First-principles data

Within r²SCAN, La3AuSiS7 (P63) is found to have an energy above hull of 0.0 meV/atom, a cohesive energy of 5.23 eV/atom, a density of 5.18 g/cm³ and a formation energy with spin-orbit coupling of -1.851 eV/atom.
AcCuPuO6 (C2) was studied in r2SCAN+U, where its energy above hull equals 40 meV/atom, its density equals 7.75 g/cm³ and its formation energy with spin-orbit coupling equals -2.568 eV/atom.
Ag2Zn2Mo3O12 (P1) was studied in r²SCAN, where its energy above hull equals 3 meV/atom, its cohesive energy equals 4.87 eV/atom and its density equals 5.07 g/cm³.
Within r2SCAN+rVV10, KNaBeBr4 (P21/m) is found to have an energy above hull of 3 meV/atom, a cohesive energy of 3.29 eV/atom and a density of 3.34 g/cm³.
Within r2SCAN+rVV10, C36H36Fe2O2S2Sn (P1) is found to have an energy above hull of 241 meV/atom, a cohesive energy of 4.90 eV/atom, a density of 1.75 g/cm³ and a formation energy with spin-orbit coupling of -0.007 eV/atom.
Ba5Er8Zn4O21 (I4/m) was studied in r²SCAN (remark: 4f levels left out), where its energy above hull equals 0.0 meV/atom and its density equals 8.27 g/cm³.
Within r2SCAN+rVV10, C20H14CdN16S2 (P-1) is found to have an energy above hull of 261 meV/atom, a cohesive energy of 5.04 eV/atom and a density of 1.91 g/cm³.
LaRhF6 (R-3) was studied in r²SCAN, where its energy above hull equals 91 meV/atom, its cohesive energy equals 4.90 eV/atom and its density equals 4.77 g/cm³.
CmOAt (P4/nmm) was studied in r2SCAN+rVV10, where its energy above hull equals 0.0 meV/atom, its density equals 10.11 g/cm³, its net moment equals 0.00 μB per formula unit and its formation energy with spin-orbit coupling equals -2.648 eV/atom.
Within r²SCAN, Sr6CdHf(BO3)6 (R-3) is found to have an energy above hull of 0.0 meV/atom, a cohesive energy of 6.33 eV/atom, a density of 4.83 g/cm³ and a formation energy with spin-orbit coupling of -2.999 eV/atom.
Within r2SCAN+U, hexagonal SrCoO3 is found to have an energy above hull of 18 meV/atom and a density of 5.43 g/cm³. Experiment gives SrCoO3 (perovskite, Pm-3m) a density of 5.605 g/cm³ (from unit-cell volume).
Within r²SCAN, CsAu (Cmcm) is found to have an energy above hull of 0.0 meV/atom, a cohesive energy of 2.42 eV/atom, a density of 6.83 g/cm³ and a formation energy with spin-orbit coupling of -0.327 eV/atom. When CsAu (CsCl type, Pm-3m) is measured, the density is 7.065 g/cm³.